With LDA against the same structure, we obtain for uranyl sulphate (space group No. 84) (compare: structure) a relative energy ΔE_LDA with respect to the trial's reported lower-energy structure of 53 meV/atom.